When YMnCoGe$_{2}$ [I$\bar{4}$m2, No. 119] is calculated with r²SCAN (remark: metallic, and in good metals electrons carry most of the heat), the B/G ratio is 1.42, the compressional wave velocity is 5.31 km/s, the transverse acoustic velocity is 3.20 km/s, the Debye velocity is 3.54 km/s, the Debye characteristic temperature is 412 K and the minimum lattice thermal conductivity is 0.99 W/(m·K).